compound; space group; theory; result
CuHf3N4; Pm-3m; PET-MAD-S 1.6 (machine-learned potential); cell volume V (8 atoms) 89.10 Å³
Zr4InSiC2; P-6m2; r²SCAN; "unit cell volume (Z = 1) 138.6 Å³; volume per atom 17.32 Å³"